crystal; symmetry; system; theory; workfunction [eV]
TiGeSi; C2/c; (010) surface, 16.7 Å film; PBEsol; 4.59
ZrTiAs; No. 129; (001) surface; PBE; 3.01